DFT results

Calculations on Tl2Pb2VO5 [P2_1/m] with r2SCAN+U yield a cell volume V of 535.8 Å³, a number of formula units Z of 2 and a volume per atom of 26.79 Å³. Calculations on KGaSiS4 [I-4] with HSE06 hybrid DFT yield a unit-cell volume (Z = 2) of 354.3 Å³. Calculations on KVCl6 [F-43m] with PET-MAD-S 1.6 (machine-learned potential) yield a conventional cell volume (Z = 4) of 906.4 Å³ and a volume per atom of 28.33 Å³. With r2SCAN meta-GGA, we obtain for rock-salt HfC a conventional cell volume (8 atoms) of 99.95 Å³. Calculations on Cd2Zr2Zn [I4/mmm] with N12 yield a unit cell volume (10 atoms) of 197.3 Å³. Calculations on AsI3 [R-3] with DFT-LDA (remark: it relaxed far from the starting structure) yield a conventional cell volume (hexagonal axes) of 818.6 Å³, a number of formula units Z of 6 and a volume per atom of 34.11 Å³. With HSE06 hybrid DFT, we obtain for ZnAlSbTe [R3m] a unit cell volume (hexagonal axes, Z = 3) of 350.3 Å³ and a volume per atom of 29.19 Å³. Calculations on SrTaPt [P4/nmm] with DFT (PBEsol) yield a unit cell volume (6 atoms) of 150.2 Å³. Calculations on Sr(OH)Cl [P6_3mc] with r2SCAN meta-GGA yield a unit cell volume of 148.5 Å³ and a number of atoms in the cell of 8. Calculations on ordered In0.5Ga0.5S0.5Se0.5 [R3m] with PBE+D3(BJ) yield a conventional cell volume (hexagonal axes, 12 atoms) of 302.5 Å³. Calculations on YCo3Rh2 [P6/mmm] with DFT (PBE) yield a cell volume of 91.74 Å³, a number of atoms in the cell of 6 and a volume per atom of 15.29 Å³. With MACE-MPA-0 (machine-learned potential), we obtain for Sr2Au2ZnSi5 [Amm2] a unit cell volume (20 atoms) of 401.5 Å³. With DFT-LDA, we obtain for GaB3N2As2 [Pmm2] a unit cell volume (8 atoms) of 105.8 Å³. Calculations on Cr3Si-type Mo3Sn with r2SCAN meta-GGA yield a cell volume V (Z = 2) of 132.6 Å³. Calculations on HfSi2C3 [P63mc] with PET-MAD-S 1.6 (machine-learned potential) yield a volume of the conventional unit cell (Z = 2) of 145.8 Å³. Calculations on CdHgSe2 [Fd-3m] with DFT (PBEsol) yield a unit cell volume (64 atoms) of 1447 Å³ and a volume per atom of 22.61 Å³. Calculations on CoNi3 [P-6m2] with MEAM (force field) yield a volume of the unit cell of 43.90 Å³, a number of formula units Z of 1 and a volume per atom of 10.98 Å³. With DFT (PBEsol), we obtain for TiTa3Nb2C3 [P3m1] a conventional cell volume of 121.7 Å³, a number of formula units Z of 1 and a volume per atom of 13.53 Å³. With MACE-MPA-0 (machine-learned potential), we obtain for Al4P3N [Amm2] a unit cell volume (16 atoms) of 284.7 Å³ and a volume per atom of 17.79 Å³. Calculations on Ba3SrZr2Sn2O12 [I4mm] with r2SCAN meta-GGA yield a volume of the unit cell of 573.1 Å³ and a number of formula units Z of 2. Calculations on ZnCu2P2 [I4/mmm] with PBE+D3(BJ) yield a cell volume V of 142.8 Å³, a number of formula units Z of 2 and a volume per atom of 14.28 Å³. With r2SCAN meta-GGA, we obtain for NaPbVO5 [C2/c] a volume of the unit cell of 448.3 Å³, a number of atoms in the cell of 32 and a volume per atom of 14.01 Å³. Calculations on TaW7 [Im-3m] with MACE-MPA-0 (machine-learned potential) yield a conventional cell volume (16 atoms) of 260.3 Å³. With vdW-DF-C09, we obtain for BaNiPb3 [I4mm] a unit cell volume (10 atoms) of 275.3 Å³ and a volume per atom of 27.53 Å³.